formula; space group; functional; result
Ti₂Pt₃Ga; P2/m; r2SCAN meta-GGA; "absolute value of eQV_zz/h at the gallium nucleus 21.2 MHz; highest NQR transition frequency for Ga 11.0 MHz"
BaGdAuSe₃; Cmcm; r²SCAN+rVV10; "absolute value of eQV_zz/h at the gadolinium nucleus 161 MHz; highest NQR transition frequency for Gd 83.6 MHz"
Y₃NS₂; P3̄m1; r2SCAN meta-GGA; "absolute value of eQV_zz/h at the sulfur nucleus 2.58 MHz; highest NQR transition frequency for S 1.29 MHz"
CoNiPd2; P-1; r2SCAN meta-GGA; "absolute value of eQV_zz/h at the nickel nucleus 5.80 MHz; highest NQR transition frequency for Ni 2.92 MHz"
Ba₂HfZrN₄; P4mm; r2SCAN meta-GGA; "absolute value of eQV_zz/h at the zirconium nucleus 10.6 MHz; highest NQR transition frequency for Zr 3.19 MHz"
V₂Pt₉Ga; P4/mmm; r2SCAN meta-GGA; "absolute value of eQV_zz/h at the gallium nucleus 2.29 MHz; highest NQR transition frequency for Ga 1.14 MHz"
Ta2Pt9In; P4/mmm; r2SCAN meta-GGA; "absolute value of eQV_zz/h at the indium nucleus 62.9 MHz; highest NQR transition frequency for In 10.5 MHz"
CsCrP₂Se₅S₂; C2; r²SCAN+rVV10; "absolute value of eQV_zz/h at the sulfur nucleus 30.6 MHz; highest NQR transition frequency for S 15.7 MHz"
PdGeBi; C2/m; r2SCAN meta-GGA; "absolute value of eQV_zz/h at the germanium nucleus 9.71 MHz; highest NQR transition frequency for Ge 1.52 MHz; V_zz(Bi) 18.4 ×10²¹ V/m²; EFG asymmetry parameter η at the Bi site 0.07; absolute value of eQV_zz/h at the bismuth nucleus 188 MHz; highest NQR transition frequency for Bi 31.3 MHz"
Sc₂HfRu₃Si₃; Amm2; r2SCAN meta-GGA; "absolute value of eQV_zz/h at the hafnium nucleus 364 MHz; highest NQR transition frequency for Hf 73.5 MHz"
melanothallite (Cu₂OCl₂); -; r²SCAN+U; "absolute value of eQV_zz/h at the oxygen nucleus 1.66 MHz; highest NQR transition frequency for O 0.465 MHz; V_zz(Cl) -12.2 ×10²¹ V/m²; EFG asymmetry parameter η at the Cl site 0.10; absolute value of eQV_zz/h at the chlorine nucleus 24.1 MHz; highest NQR transition frequency for Cl 12.1 MHz"
CdWSbO₆; P4₂nm; r²SCAN+U; "absolute value of eQV_zz/h at the antimony nucleus 148 MHz; highest NQR transition frequency for Sb 41.6 MHz"
La2ZrRh4As3; P-4m2; r2SCAN meta-GGA; "absolute value of eQV_zz/h at the zirconium nucleus 24.8 MHz; highest NQR transition frequency for Zr 7.43 MHz"
SrScAu; P4/nmm; r2SCAN meta-GGA; "absolute value of eQV_zz/h at the scandium nucleus 6.25 MHz; highest NQR transition frequency for Sc 1.34 MHz"
Sr2CaMoO6; C2/m; r2SCAN meta-GGA; "absolute value of eQV_zz/h at the calcium nucleus 1.40 MHz; highest NQR transition frequency for Ca 0.299 MHz; V_zz(Mo) 1.34 ×10²¹ V/m²; EFG asymmetry parameter η at the Mo site 0.75; absolute value of eQV_zz/h at the molybdenum nucleus 0.710 MHz; highest NQR transition frequency for Mo 0.196 MHz"
TaNbSe3; P21/m; r2SCAN meta-GGA; "absolute value of eQV_zz/h at the niobium nucleus 24.9 MHz; highest NQR transition frequency for Nb 4.08 MHz"
Rb₂MgHf₂Se₆; C2/m; r²SCAN+rVV10; "absolute value of eQV_zz/h at the magnesium nucleus 0.671 MHz; highest NQR transition frequency for Mg 0.195 MHz; V_zz(Hf) -1.68 ×10²¹ V/m²; EFG asymmetry parameter η at the Hf site 0.35; absolute value of eQV_zz/h at the hafnium nucleus 137 MHz; highest NQR transition frequency for Hf 29.0 MHz"
C6H18MgN4O12S2; P-1; r²SCAN+rVV10; "absolute value of eQV_zz/h at the sulfur nucleus 1.76 MHz; highest NQR transition frequency for S 0.891 MHz"
CsGd(SO4)2; R32; r2SCAN meta-GGA; "absolute value of eQV_zz/h at the gadolinium nucleus 434 MHz; highest NQR transition frequency for Gd 217 MHz; V_zz(S) -2.86 ×10²¹ V/m²; EFG asymmetry parameter η at the S site 0.00; absolute value of eQV_zz/h at the sulfur nucleus 4.80 MHz; highest NQR transition frequency for S 2.40 MHz"
Sr₂ScInSe₅; Cmc2₁; r²SCAN+rVV10; "absolute value of eQV_zz/h at the indium nucleus 229 MHz; highest NQR transition frequency for In 36.2 MHz"
Ca₂TaVO₆; P2₁/c; r²SCAN+U; "absolute value of eQV_zz/h at the tantalum nucleus 815 MHz; highest NQR transition frequency for Ta 166 MHz; V_zz(V) -8.98 ×10²¹ V/m²; EFG asymmetry parameter η at the V site 0.18; absolute value of eQV_zz/h at the vanadium nucleus 11.3 MHz; highest NQR transition frequency for V 2.41 MHz"
K₂MnGeSe₄; I4̄2m; r²SCAN+rVV10; "absolute value of eQV_zz/h at the manganese nucleus 23.3 MHz; highest NQR transition frequency for Mn 6.98 MHz; V_zz(Ge) -0.91 ×10²¹ V/m²; EFG asymmetry parameter η at the Ge site 0.00; absolute value of eQV_zz/h at the germanium nucleus 4.32 MHz; highest NQR transition frequency for Ge 0.720 MHz"
Na₂Mg₂US₆; C2/m; r2SCAN meta-GGA; "absolute value of eQV_zz/h at the magnesium nucleus 1.17 MHz; highest NQR transition frequency for Mg 0.347 MHz; V_zz(U) 4.37 ×10²¹ V/m²; EFG asymmetry parameter η at the U site 0.10"
Ni₂ZnGa₂; P3̄m1; r2SCAN meta-GGA; "absolute value of eQV_zz/h at the gallium nucleus 35.1 MHz; highest NQR transition frequency for Ga 17.6 MHz"